Computed values

| Formula | Space group | Method | Volume of the unit cell [Å³] | Number of formula units Z |
|---|---|---|---|---|
| Mg3CdS4 | P-43m | PBEsol0 | 182.4 | 1 |